Computed values

DFT-r2SCAN gives monoclinic Pd8Fe2Mg (space group No. 12) a plasma frequency of 3.84 eV, a rms Fermi velocity of 3.99 ×10⁵ m/s, a resistivity times mean free path of 17.9 ×10⁻¹⁶ Ω m², a lowest plasma frequency of 3.50 eV, a highest plasma frequency of 4.32 eV and a resistivity times mean free path along best axis of 16.1 ×10⁻¹⁶ Ω m².

DFT-r2SCAN gives rhombohedral GaRh3Ni3 (space group No. 148) a states at the Fermi level per eV per atom of its element (Ni 3d) of 1.03, a states at the Fermi level per eV per atom of its element (Rh 4d) of 1.01, a states at the Fermi level per eV per atom of its element (Ga 4s) of 0.053 and a states at the Fermi level per eV per atom of its element (Ga 4p) of 0.19.

r2SCAN+rVV10 with HSE06 band edges predicts that 1L-SnSe2 supported on NiSi2(110) (remark: this method failed a lab check: a barrier's change between two contacts, against spectra) has an electron barrier of 0.14 eV and a hole barrier of 1.295 eV.

DFT-PBEsol gives monoclinic Sn3Ni3Pd (space group No. 8) a density of states within about 0.2 eV of the Fermi level of 0.548 states/eV per atom.

DFT-r2SCAN gives B11 TiAg (space group P4/nmm) an electrons per atom (filled shells, Ti 3d) of 2.9, a band centre from the Fermi level (filled shells, Ti 3d) of -1.30 eV, an electrons per atom (filled shells, Ag 4d) of 9.8 and a band centre from the Fermi level (filled shells, Ag 4d) of -5.36 eV.

DFT-r2SCAN gives cubic Ca2Ge (space group No. 225) an elastic constant (C11) of 87.6 GPa, an elastic constant (C12) of 13.5 GPa and an elastic constant (C44) of 21.8 GPa.

DFT-r2SCAN gives hexagonal IrSr (space group No. 194) a wavelength (dip in reflectance) of 710 nm and a reflectance (dip in reflectance) of 34 %.

DFT-r2SCAN gives tetragonal Au7Mn (space group No. 139) a resistivity times mean free path along worst axis of 12.6 ×10⁻¹⁶ Ω m² and a spin polarisation of current of 37 %.

r2SCAN+rVV10 with HSE06 band edges predicts that a Sb-on-Zn antisite defect in orthorhombic ZnBa2Sb2 (space group No. 72) (remark: further charges may be stable) has a transition level above valence band (+1/-1) of 0.24 eV and a transition level below conduction band (+1/-1) of 0.56 eV.

DFT-PBEsol gives Sc4TiN4 (space group I4/m) an energy of formation of -1.83 eV per atom.

r2SCAN+rVV10 gives Cs2Ag2NpTe4 (space group C2/m) an electron density of states mass of 4.1 m_e, an effective density of conduction states at 300 K of 2.1e+20 per cm³, a distance to the next conduction band of its spin of 0.00 eV, a hole mass of 1.0 m_e, a hole density of states mass of 3.0 m_e and an effective density of valence states at 300 K of 1.3e+20 per cm³.

HSE12s+SOC predicts that rhombohedral Al9PdAg5 (space group No. 146) (+3.6% biaxial strain in the (10-10) plane) has a calculated band gap of 0.00 eV.

DFT-r2SCAN gives orthorhombic WTiP2 (space group No. 44) an elastic constant (C44) of 122 GPa, an elastic constant (C55) of 116 GPa and an elastic constant (C66) of 190 GPa.

DFT-r2SCAN predicts that monoclinic CuTlPS3 (space group No. 14) has an energy above hull of 0.0 meV/atom, a cohesive energy of 3.48 eV/atom, a density of 4.77 g/cm³ and a formation energy with spin-orbit coupling of -0.412 eV/atom.

DFT-PBEsol predicts that MoRuCo (space group P63/mmc) (+1.5% uniaxial strain along [1-100]) has a volume of 12.9 Å³ per atom.

r2SCAN + spin-orbit coupling gives InSbS (space group C2/m) (remark: The undoped crystal's own electrons and holes change the coefficient by 10 μV/K or more up to 10¹⁸ per cm³ at 900 K, and the second set's often at heavier doping and lower temperature too. Those values hang on the gap, and on giving electrons and holes the same relaxation time. r2SCAN usually makes a gap too narrow. HSE06 gives these bands a gap of 1.34 eV) a undoped carriers of each sign (600 K) of 7.3e+14 per cm³ and a undoped carriers of each sign (900 K) of 5.4e+16 per cm³.

PBEsol+SOC gives tetragonal AlLiS2 (space group No. 122) a calculated smallest direct gap of 3.413 eV.

HISS gives orthorhombic CuNi (space group No. 59) a density of states within about 0.4 eV of the Fermi level of 0.262 states/eV per atom, a spin polarisation near the Fermi level of -14.45 % and a largest spin moment on one atom of 0.975 μB.

DFT-r2SCAN predicts that monoclinic ZnMgBa (space group No. 14) has a field gradient Vzz (Ba) of 5.21 ×10²¹ V/m², a field gradient's asymmetry (Ba) of 0.88, a quadrupole coupling size (Ba) of 29.7 MHz, a highest NQR line (Ba) of 16.6 MHz, a field gradient Vzz (Mg) of -1.34 ×10²¹ V/m² and a field gradient's asymmetry (Mg) of 0.88.

r2SCAN+rVV10 with HSE06 band edges gives CaO2(001) [I4/mmm] with a CaF2(111) [Fm-3m] overlayer a valence offset (film less substrate) of -3.10 eV and a conduction offset (film less substrate) of 1.28 eV.

r2SCAN+rVV10 shifted to the HSE06 gap predicts that orthorhombic CdCaBaSb2 (space group No. 36) has a refractive index at long wavelengths of 3.25, an electronic permittivity of 10.6, a refractive index at 589 nm of 4.29, a birefringence at long wavelengths of 0.134, a birefringence at 589 nm of 0.464 and an onset of direct absorption at 1 per μm of 1.35 eV.

PET-OMat-S (machine-learned potential) predicts that cubic Ru4Cr3V (space group No. 229) (remark: doubtful: the cell and its end members may not have kept one structure) has an energy of mixing from VRu and CrRu in the Pm-3m structure of -13.99 meV/atom.

HSE06 + spin-orbit coupling predicts that orthorhombic Pd3Cs2Se4 (space group No. 69) has a undoped conductivity over relaxation time (900 K) of 0.00022 ×10¹⁸ per Ω m s.

DFT-HSE06 gives B migration by the interstitial mechanism in SiGe (ordered zinc-blende, charge +1) (remark: In earlier runs, with structures that HSE06 relaxed itself, its barrier was 0.72 eV, so r2SCAN's may not suit this or the later methods) a migration barrier (in all three dimensions) of 0.62 eV.

DFT-HSE06 gives a substitutional B impurity at the Se site (site 1 of 2) in rhombohedral Sc8As3PSe4 (space group No. 166) (1 in 8) a substitution energy of 2.98 eV.

r2SCAN+rVV10 gives monoclinic C8H6N2O (space group No. 14) a mean Bader basin volume (C) of 10.4 Å³, a mean Bader basin volume (H) of 5.7 Å³, a mean Bader basin volume (O) of 15.2 Å³ and a mean Bader basin volume (N) of 17.7 Å³.

r2SCAN+rVV10 gives triclinic C9H7BrO2 (space group No. 1) a bulk over shear modulus of 2.67, a longitudinal sound speed of 3.28 km/s, a transverse sound speed of 1.64 km/s, a mean sound speed of 1.84 km/s, a Debye temperature of 255 K and a minimum lattice thermal conductivity of 0.79 W/(m K).

r2SCAN with HSE06 band edges gives a substitutional I impurity at the Se site in monoclinic OsSbSe (space group No. 14) a zero phonon line (hole capture at charge 0) of 1.25 eV, a relaxation energy (hole capture at charge 0) of 0.23 eV, a mean phonon energy (hole capture at charge 0) of 22 meV, a lower bound on the Huang Rhys factor (hole capture at charge 0) of 10.3, a classical barrier to nonradiative capture (hole capture at charge 0) of 1.11 eV and an emission peak if radiative (hole capture at charge 0) of 1.02 eV.

r2SCAN+rVV10 with HSE06 band edges predicts that a substitutional F impurity at the Te site in trigonal CaBa2Te3 (space group No. 164) (site 2d at 1/3 2/3 0.86, in the growth that favours it most) has a formation energy with Fermi level in mid gap of 0.43 eV.

r2SCAN + spin-orbit coupling predicts that BaSmCuS3 (space group Cmcm) has a undoped Seebeck coefficient (900 K) of -453 μV/K.

DFT-r2SCAN gives Sr2CoScAsO3 (space group P4/nmm) an elastic constant (C11) of 186 GPa, an elastic constant (C12) of 81.1 GPa, an elastic constant (C13) of 62.1 GPa, an elastic constant (C33) of 138 GPa, an elastic constant (C44) of 57.6 GPa and an elastic constant (C66) of 74.5 GPa.

r2SCAN+rVV10 with HSE06 band edges gives Al(001)/β-YF3-structured YF3(111) an electron barrier of 3.36 eV.